Computed values

According to MACE-MPA-0 (machine-learned potential), PrSbTe (space group P4/nmm, No. 129) has a unit-cell volume of 184.3 Å³ and a number of formula units Z of 2.
At the DFT (r2SCAN) level, B4Be4Nb3Ta (space group P-6m2, No. 187) shows a unit-cell volume of 120.1 Å³ and a number of formula units Z of 1.
At the optB86b-vdW level, IrRh (space group P4/mmm, No. 123) shows a unit-cell volume (2 atoms) of 28.10 Å³.
At the DFT-PBEsol level, dhcp elemental silver shows a unit-cell volume (4 atoms) of 66.66 Å³.
At the DFT (r2SCAN) level, YZr8 (space group P6/mmm, No. 191) shows a unit-cell volume (9 atoms) of 215.6 Å³.
At the DFT-PBEsol level, chalcopyrite lithium indium sulfide (space group I-42d, No. 122) shows a unit-cell volume of 358.5 Å³ and a number of formula units Z of 4.
At the SCAN level, CdHg3Te4 (space group Pmm2, No. 25) shows a unit-cell volume of 274.5 Å³ and a number of formula units Z of 1.
At the MACE-MPA-0 (machine-learned potential) level, CoMo2RuTa4 (space group R-3m, No. 166) shows a unit-cell volume (hexagonal axes) of 382.7 Å³ and a number of atoms in the cell of 24.
At the DFT (LDA) level, Sn3Se2Te (space group P-3m1) shows a unit-cell volume (6 atoms) of 162.2 Å³.
At the hybrid DFT (HSE06) level, Mo3Nb5 (space group Cmmm, No. 65) shows a unit-cell volume (Z = 2) of 267.9 Å³.
According to DFT (r2SCAN), CdMnS2 (space group R3m, No. 160) (remark: not the ground state) has a unit-cell volume (hexagonal axes) of 285.6 Å³ and a number of formula units Z of 3.
At the DFT (r2SCAN) level, Bi2LuMgRh4 (space group R-3m, No. 166) shows a unit-cell volume (hexagonal axes) of 426.2 Å³ and a number of formula units Z of 3.